Q: What does HSE06 + SOC give for CB electrons in MgMo2O7 (magnesium dimolybdate) (space group P2_1/c)?
A: The highest power factor over relaxation time (300 K) is 12 ×10¹⁰ W/(m K² s), the highest power factor over relaxation time (600 K) is 18 ×10¹⁰ W/(m K² s) and the highest power factor over relaxation time (900 K) is 19 ×10¹⁰ W/(m K² s).

Q: What does hybrid DFT (HSE06) give for N in place of Si at the interface of PtSi(110) on Si(111) (1.3×10¹⁴ per cm²) (remark: another sort of site lies lower; a coarse k-mesh; an idealized interface; the same calculation in r2SCAN failed its lab check)?
A: The shift of the electron barrier (doped less clean) is 0.25 eV.

Task: estimate the r2SCAN + SOC result for holes in Nb2Co2InSb (space group I-42d) (remark: The undoped crystal's own electrons and holes change the coefficient by 10 μV/K or more up to 10¹⁹ per cm³ at 900 K, and the second set's often at heavier doping and lower temperature too. Those values hang on the gap, and on giving electrons and holes the same relaxation time. HSE06 gives these bands a gap of 0.89 eV).
Answer: highest power factor over relaxation time (300 K) 8.8 ×10¹⁰ W/(m K² s), highest power factor over relaxation time (600 K) 28 ×10¹⁰ W/(m K² s) and highest power factor over relaxation time (900 K) 45 ×10¹⁰ W/(m K² s)

Q: What does HSE06 + SOC give for CB electrons in C16H14K2N6O5 (space group C2)?
A: The Seebeck coefficient at 600 K (doping 1e+18 per cm³) is -667 μV/K, the Seebeck coefficient at 600 K (doping 1e+19 per cm³) is -469 μV/K, the Seebeck coefficient at 600 K (doping 1e+20 per cm³) is -270 μV/K and the Seebeck coefficient at 600 K (doping 1e+21 per cm³) is -75 μV/K.

Q: What does hybrid DFT (HSE06) give for In replacing Sn in Al4SnO7 (space group Pmn2_1)?
A: The transition level above valence band (+1/0) is 1.01 eV, the transition level below conduction band (+1/0) is 3.66 eV, the transition level above valence band (0/-1) is 2.36 eV and the transition level below conduction band (0/-1) is 2.31 eV.

Q: What does r2SCAN+rVV10 give for a self-trapped hole (STH) in CaB5O8(OH)·H2O (space group P2_1/c)?
A: The trapping energy is 1.31 eV, the level above valence band is 3.90 eV, the distortion energy is 2.59 eV and the hopping barrier is 1.22 eV.

Q: What does r2SCAN+rVV10 give for Mn(NH2)2 (space group P4_2/nmc)?
A: The largest atomic moment is 3.95 μB, the magnetisation is 0.00 T and the lead of parallel spins over the best other order is -112 meV per magnetic atom.

Q: What does DFT (r2SCAN) give for AcBiTiO6 (space group P-31c)?
A: The energy above hull is 39 meV/atom, the cohesive energy is 5.61 eV/atom, the density is 7.15 g/cm³ and the formation energy with spin-orbit coupling is -2.500 eV/atom.

Task: estimate the DFT (r2SCAN) result for Y6PSe3S2 (space group C2/m).
Answer: colour CIELAB (L*) 73, colour CIELAB (a*) 8, colour CIELAB (b*) 51 and colour CIELAB (C*) 52

Task: estimate the DFT (r2SCAN) result for ZnGa15 (space group P-6m2).
Answer: field gradient Vzz (Zn) -3.93 ×10²¹ V/m², field gradient's asymmetry (Zn) 0.00, quadrupole coupling size (Zn) 11.6 MHz and highest NQR line (Zn) 3.48 MHz

Task: estimate the hybrid DFT (HSE06) result for Ge replacing Hf in a-O0.6667Hf0.1667Si0.1667 (arithmetic mean over sites) (remark: this method missed its lab check; a learned potential made the glass).
Answer: vertical level above valence band (charge -1 to 0) 1.75 eV, vertical level below conduction band (charge -1 to 0) 4.19 eV, vertical level above valence band (charge -1 to -2) 5.21 eV, vertical level below conduction band (charge -1 to -2) 0.73 eV, vertical level above valence band (charge -2 to -1) 1.51 eV and vertical level below conduction band (charge -2 to -1) 4.42 eV

Task: estimate the DFT (r2SCAN) result for SrAl(PO4)2 (space group P-3m1).
Answer: electrons per atom (filled shells, Al 3p) 0.7, band centre from the Fermi level (filled shells, Al 3p) -6.10 eV, electrons per atom (filled shells, P 3p) 1.0, band centre from the Fermi level (filled shells, P 3p) -5.10 eV, electrons per atom (filled shells, O 2p) 5.0 and band centre from the Fermi level (filled shells, O 2p) -2.84 eV

Q: What does r2SCAN+rVV10 give for La6As5P (space group C2/m)?
A: The elastic constant (C46) is 18.1 GPa.

Task: estimate the DFT (r2SCAN) result for AgGe2P3 (space group Cc).
Answer: volume 20.8 Å³/atom

Q: What does hybrid DFT (HSE06) give for zinc tin arsenide (110) covered by copper(I) bromide (110) (remark: not checked against measurements)?
A: The valence offset (film less substrate) is -0.47 eV and the conduction offset (film less substrate) is 1.05 eV.

Q: What does r2SCAN+rVV10 give for C8H6N2O5W (space group P-1)?
A: The electron density of states mass is 4.0 m_e, the effective density of conduction states at 300 K is 2e+20 per cm³, the distance to the next conduction band is 0.01 eV, the hole mass is 33 m_e, the hole density of states mass is 21 m_e and the effective density of valence states at 300 K is 2.3e+21 per cm³.

Q: What does r2SCAN+U give for ZnFe3O(PO4)3 (space group P2_1/m)?
A: The electrons per atom (filled shells, O 2p) is 5.1 and the band centre from the valence band top (filled shells, O 2p) is -3.30 eV.

Task: estimate the r2SCAN+rVV10 result for niobium-germanium(100) deposited on Bi2TeO6(010) (remark: this method failed a lab check: work of separation).
Answer: work of separation 3.74 J/m²

Task: estimate the DFT (r2SCAN) result for Sr2ZrO2S2 (space group I4/mmm).
Answer: nearest neighbours (Zr–O) 2.10 Å, nearest neighbours (Zr–S) 2.58 Å and nearest neighbours (Sr–O) 2.94 Å

Task: estimate the DFT (r2SCAN) result for ZrPd12Bi3 (space group P4/mmm).
Answer: calculated band gap 0.00 eV

Task: estimate the DFT (r2SCAN) result for NiSeS (space group P213).
Answer: volume 16.8 Å³/atom

Task: estimate the hybrid DFT (HSE06) result for PdO2 (palladium(IV) oxide) (space group R-3m).
Answer: calculated least direct gap 3.14 eV and calculated band gap with spin-orbit coupling 2.74 eV

Task: estimate the DFT (r2SCAN) result for Mg2CrNb2O8 (space group C2/c).
Answer: density 4.83 g/cm³, energy above competing phases 71 meV/atom and cohesive energy 6.06 eV/atom

Task: estimate the HISS result for Ga2PSb (010) (space group C2/m) (7.3 Å thick film) (remark: doubtful).
Answer: density of states within about 0.2 eV of the Fermi level 0.302 states/eV per atom